Computed values

Crystal; Symmetry; System; Functional; Spread of the adsorption energy of H over BEEF-vdW's ensemble [eV]; Spread of the adsorption energy of CO over BEEF-vdW's ensemble [eV]; Spread of the adsorption energy of H less that of CO over BEEF-vdW's ensemble [eV]
CrFeCo4Al2; #166; (01-18) slab; the study of adsorption in BEEF-vdW (on RPBE's structures); 0.09; 0.12; 0.10